DFT results

Formula & Space group & Theory & Remark & Result \\
\hline
Al$_6$La$_4$O$_{15}$ & C2/c & hybrid DFT (HSE06) & - & magnetic moment per formula unit 0.00 μB \\
As$_3$Cu$_2$SrTa & C2 & DFT (r2SCAN) & - & net moment 0.00 μB/formula unit \\
Cu$_2$O$_5$Zr & C2/m & DFT (r2SCAN) & - & magnetic moment 0.00 μB per formula unit \\
Co$_2$MnPt$_5$ & Cmmm & DFT (LDA) & another spin order may be lower & total magnetic moment 8.02 μB/formula unit \\
Co2NiAl & Fm-3m & LDA (VWN) & another spin order may be lower & net moment per formula unit 2.17 μB \\
LuCoAl & Pnma & DFT-PBEsol & - & total spin moment 0.00 μB per formula unit \\
CNa$_3$NiO$_7$P & P2$_1$/m & r²SCAN+U & - & net magnetic moment 0.00 μB/formula unit \\
O$_5$SnSrW & Pnma & DFT (r2SCAN) & - & total spin moment per formula unit 0.00 μB \\
full-Heusler Fe2NbAl & Fm-3m & DFT (r2SCAN) & - & magnetic moment per formula unit 0.00 μB \\
Li$_2$Pd$_3$ & R$\bar{3}$m & DFT (r2SCAN) & - & magnetic moment 0.00 μB per formula unit \\
MnPd$_4$Sc & F$\bar{4}$3m & r²SCAN+rVV10 & another spin order may be lower & M$_{tot}$ 4.98 μB per formula unit \\
Be$_3$CuTa$_2$ & R$\bar{3}$m & DFT (r2SCAN) & the magnetic order is undecided & net moment 0.00 μB/formula unit \\
ZnI2 & Ibam & HSE06+D3 & - & total spin moment 0.00 μB per formula unit \\
In$_5$ScTi$_4$ & P4/mmm & vdW-DF-cx & doubtful & net moment 0.00 μB/formula unit \\
Rb2NaAu3Bi2 & C2/m & r²SCAN+rVV10 & - & total magnetic moment per formula unit 0.00 μB \\
Cu$_3$LiPt$_2$ & Pmmm & DFT (r2SCAN) & - & magnetic moment 0.00 μB/formula unit \\
B$_{24}$Ba$_3$Th & Im$\bar{3}$m & DFT (r2SCAN) & - & total spin moment 0.00 μB/formula unit \\
NZr$_3$ & Pnma & DFT (r2SCAN) & - & net moment m per formula unit 0.00 Bohr magnetons \\
CoW & Pm$\bar{3}$m & DFT (LDA) & - & net magnetic moment 0.00 μB per formula unit \\
NaSbTe$_2$ & R$\bar{3}$m & DFT (r2SCAN) & - & net moment per formula unit 0.00 μB \\
Y3Pa2Ir2 & C2 & DFT (r2SCAN) & - & total magnetic moment per formula unit 2.04 μB \\
AuFeS$_4$Sr$_2$ & P$\bar{1}$ & DFT (r2SCAN) & - & magnetic moment 0.00 μB/formula unit \\
Ra2Rh5B4 & Fmmm & DFT (r2SCAN) & - & net magnetic moment 0.00 μB per formula unit \\
LuPdTe & F$\bar{4}$3m & DFT (r2SCAN) & - & net magnetic moment 0.00 μB per formula unit \\